Computed values

Within r2SCAN, K₂S₂O₆ (P321) is found to have a gap slope with pressure of 135 meV/GPa, a calculated gap slope with log volume of -2.05 eV, a calculated least direct gap slope with log volume of -2.05 eV and a hydrostatic bulk modulus of 15.3 GPa.
MgZn₂As₂ (P3̄m1) was studied in r2SCAN, where its gap slope with pressure equals 17.5 meV/GPa, its calculated gap slope with log volume equals -1.22 eV, its calculated least direct gap slope with log volume equals -3.05 eV and its hydrostatic bulk modulus equals 69.7 GPa.
Within r2SCAN+U, MnCrF₄ (P2₁/c) is found to have a gap slope with pressure of -37.3 meV/GPa, a calculated gap slope with log volume of 2.99 eV, a calculated least direct gap slope with log volume of 2.81 eV, a log moment slope with log volume of 0.07 and a hydrostatic bulk modulus of 80.3 GPa.
Ag₃Co(CN)₆ (P3̄1m) was studied in r2SCAN, where its gap slope with pressure equals -234 meV/GPa, its calculated gap slope with log volume equals 1.87 eV, its calculated least direct gap slope with log volume equals 1.23 eV and its hydrostatic bulk modulus equals 8.0 GPa. Measurements on it find a bulk modulus of 6.5 GPa.
K₂Ag₂GeSe₄ (Fddd) was studied in r2SCAN+rVV10, where its gap slope with pressure equals -18.5 meV/GPa, its calculated gap slope with log volume equals 0.50 eV, its calculated least direct gap slope with log volume equals -0.13 eV and its hydrostatic bulk modulus equals 26.9 GPa.
Within r2SCAN, Na(C2H5O2N)(NO3) (Cc) is found to have a gap slope with pressure of 15.6 meV/GPa, a calculated gap slope with log volume of -0.34 eV, a calculated least direct gap slope with log volume of -0.38 eV and a hydrostatic bulk modulus of 22.0 GPa.
Within r2SCAN+rVV10, C₄H₄O₄Pb (P2₁/c) is found to have a gap slope with pressure of -98.1 meV/GPa, a calculated gap slope with log volume of 2.41 eV, a calculated least direct gap slope with log volume of 2.82 eV and a hydrostatic bulk modulus of 24.6 GPa.
Within r2SCAN, TlSnSbO₆ (P4₂nm) is found to have a gap slope with pressure of 53.2 meV/GPa, a calculated gap slope with log volume of -9.63 eV, a calculated least direct gap slope with log volume of -9.63 eV and a hydrostatic bulk modulus of 181 GPa.
In₂Te₃ (Imm2) was studied in r2SCAN+rVV10, where its gap slope with pressure equals 44.6 meV/GPa, its calculated gap slope with log volume equals -1.10 eV, its calculated least direct gap slope with log volume equals -0.75 eV and its hydrostatic bulk modulus equals 24.7 GPa.
SmCrO3 (Pnma) was studied in r2SCAN+U (remark: 4f levels left out; 4f moments left out), where its gap slope with pressure equals 5.5 meV/GPa, its calculated gap slope with log volume equals -1.11 eV, its calculated least direct gap slope with log volume equals -1.42 eV, its log moment slope with log volume equals 0.25 and its hydrostatic bulk modulus equals 200 GPa.
Cd₄TeS₃ (R3m) was studied in r2SCAN+rVV10, where its gap slope with pressure equals 13.3 meV/GPa, its calculated gap slope with log volume equals -0.74 eV, its calculated least direct gap slope with log volume equals -0.74 eV and its hydrostatic bulk modulus equals 55.9 GPa.
Ba5SrTe6 (C2/m) was studied in r2SCAN+rVV10, where its gap slope with pressure equals -62.0 meV/GPa, its calculated gap slope with log volume equals 2.05 eV and its hydrostatic bulk modulus equals 33.0 GPa.
Within r2SCAN, Cu2AuPSe4 (I-42m) is found to have a gap slope with pressure of 43.7 meV/GPa, a calculated gap slope with log volume of -3.08 eV, a calculated least direct gap slope with log volume of -3.08 eV and a hydrostatic bulk modulus of 70.5 GPa.
Ni(NH3)2Br2 (C2/m) was studied in r2SCAN+U+rVV10, where its gap slope with pressure equals -31.8 meV/GPa, its calculated gap slope with log volume equals 0.70 eV, its calculated least direct gap slope with log volume equals 0.58 eV, its log moment slope with log volume equals 0.03 and its hydrostatic bulk modulus equals 22.0 GPa.
ThSiO4 (P21/c) was studied in r2SCAN, where its gap slope with pressure equals 35.1 meV/GPa, its calculated gap slope with log volume equals -5.73 eV, its calculated least direct gap slope with log volume equals -6.32 eV and its hydrostatic bulk modulus equals 163 GPa.
LiAt (P63mc) was studied in r2SCAN+rVV10, where its gap slope with pressure equals 109 meV/GPa, its calculated gap slope with log volume equals -1.66 eV, its calculated least direct gap slope with log volume equals -1.66 eV and its hydrostatic bulk modulus equals 15.2 GPa.